DFT results

| formula | space group | functional | La 5d PDOS per atom integrated over occupied states | band center ε_5d − E_F of occupied La states [eV] | La 4f PDOS per atom integrated over occupied states | band center ε_4f − E_F of occupied La states [eV] | Al 3p PDOS per atom integrated over occupied states | band center ε_3p − E_F of occupied Al states [eV] |
|---|---|---|---|---|---|---|---|---|
| LaAl4 | I4/mmm | r2SCAN | 2.3 | -2.43 | 0.2 | -1.31 | 2.1 | -3.46 |